| compound | symmetry | case | theory | remark | result |
|---|---|---|---|---|---|
| kappa-alumina | - | gadolinium substitutional on aluminum (GdAl), 4a site at (0.17, 0.03, 0) | r2SCAN with HSE06 band edges | - | emission width at 300 K (electron capture at charge +1) 0.83 eV |
| Pd4PtZn3 | Pmmm | - | r2SCAN | - | electrons per atom (filled shells, Pd 4d) 9.5; band centre from the Fermi level (filled shells, Pd 4d) -2.89 eV; electrons per atom (filled shells, Pt 5d) 9.2; band centre from the Fermi level (filled shells, Pt 5d) -2.63 eV; electrons per atom (filled shells, Zn 3d) 10; band centre from the Fermi level (filled shells, Zn 3d) -7.18 eV |
| BaV2F6 | P-31m, no. 162 | - | r2SCAN+U | - | shear modulus 16.8 GPa; Young's modulus 46.3 GPa; Poisson ratio 0.38; density 4.01 g/cm³; hydrostatic bulk modulus 64.4 GPa; universal anisotropy index 1.9 |
| cubic Cu(111) deposited on orthorhombic BaSi2O5(100) | - | - | r2SCAN+rVV10 with HSE06 band edges | this method failed a lab check: a barrier's change between two metals on one substrate | electron barrier 3.02 eV; hole barrier 3.66 eV |
| C8H14ClGaN6S2 | P-1, no. 2 | fluorine substitutional on chlorine (FCl), at the chemical potentials of the host's decomposition phases | r2SCAN+rVV10 with HSE06 band edges | - | formation energy with Fermi level in mid gap -0.03 eV |
| BaSr2Ag4 | Immm, no. 71 | diffusion of interstitial silver, path: the easiest | r2SCAN on a learned potential's paths | - | migration barrier 0.21 eV |
| SnSeS | C2/m | 119Sn Mössbauer spectrum | r2SCAN+rVV10 | - | isomer shift against CaSnO3 or SnO2 (Sn) 1.21 mm/s; quadrupole splitting (Sn) -0.06 mm/s; field gradient Vzz (Sn) 0.70 ×10²¹ V/m²; field gradient's asymmetry (Sn) 0.75 |
| NaLiCuOF2 | P1, no. 1 | - | r2SCAN | - | largest atomic moment 0.65 μB; magnetisation 0.00 T; lead of parallel spins over the best other order -36 meV per magnetic atom |
| BaSm2PtO5 | P4/mbm, no. 127 | electron trapped by its own lattice distortion | r2SCAN | - | trapping energy 0.79 eV; level below conduction band 1.91 eV; distortion energy 1.12 eV; hopping barrier 0.46 eV |
| VIr2Pd | Ama2, no. 40 | - | r2SCAN | - | elastic constant (C11) 537 GPa; elastic constant (C12) 187 GPa; elastic constant (C13) 202 GPa; elastic constant (C22) 515 GPa; elastic constant (C23) 189 GPa; elastic constant (C33) 479 GPa |
| ScZr3 | Pm-3m | - | r2SCAN+rVV10 | - | volume 23.2 Å³/atom |
| wurtzite-stannite Cu2MgSiS4 | - | - | r2SCAN+U | - | shear modulus 31 GPa; Young's modulus 81 GPa |